First-principles data

compound & space group & system & theory & K_0 [GPa] \\
\hline
Ta6MnNi2 & I4/mcm & spin polarisation off & r2SCAN meta-GGA & 224 \\
TaRuGe & P4/nmm & - & PET-MAD-S 1.6 (machine-learned potential) & 179 \\
YMgAu2 & Fm-3m & - & r2SCAN meta-GGA & 92 \\
radium diiodide (RaI2) & Fm-3m & - & r2SCAN+rVV10 & 22 \\